Within r2SCAN+rVV10, orthorhombic Ba3Pt2Sb3 in Cmcm is found to have a free-carrier plasma energy without interband screening of 2.88 eV, a minimum unscreened plasma energy over polarizations of 1.79 eV, an energy of the lowest plasmon mode of 11.49 eV, a solar absorptance of an opaque sample of 60 %, a T_lum (film thickness 10 nm) of 41 % and a hyperbolic window width of 0.00 eV.

Within r2SCAN+rVV10, orthorhombic PdS2 in Pbca is found to have a % change in a per 1% change in cell volume of 0.03, an axial strain ε_b (%) at a volume strain of 1% of 0.05 and a % change in c per 1% change in cell volume of 0.92.

orthorhombic Ba6AgAu5 in Immm was studied in DFT (r2SCAN), where its lightness (L*) equals 65, its CIELAB red-green coordinate a* equals 2, its b* equals -6 and its C* equals 6.

Within r2SCAN+rVV10 with HSE06 band edges, cubic Nb3Sn(100)/rhombohedral Al2O3(11-23) (remark: this method failed a lab check: a barrier's change between two metals on one substrate) is found to have a φ_Bn of 3.66 eV and a φ_Bp of 4.54 eV.

tetragonal CoPt2Ni5 in I4/mmm (+1.5% uniaxial strain along [001]) was studied in DFT (LDA), where its magnetization M equals 0.66 μB per atom.

orthorhombic Y3Au4Al4 in Immm was studied in DFT (r2SCAN), where its V_zz at the Al nucleus equals 1.33 ×10²¹ V/m², its quadrupole asymmetry parameter for aluminum equals 0.61, its modulus of the aluminum nuclear quadrupole coupling e²Qq/h equals 4.70 MHz and its highest zero-field quadrupole resonance frequency of the Al nuclei equals 1.33 MHz.

rhombohedral Na3Ga3GeO8 in R-3m was studied in DFT (r2SCAN), where its density of states effective mass for electrons equals 0.35 m0, its electron effective density of states (Nc) at 300 K equals 5.3e+18 cm⁻³, its energy separation to the next conduction band equals 2.81 eV, its effective mass (holes) equals 1.8 m0, its m_dh* equals 12 m0 and its N_v at 300 K equals 1e+21 cm⁻³.

Within DFT (r2SCAN), orthorhombic SrTiSi2O7 in Cmcm is found to have a mean Sr on-site force constant of 88 N/m, a mean Ti on-site force constant of 509 N/m, a mean Si on-site force constant of 774 N/m and a mean O on-site force constant of 326 N/m.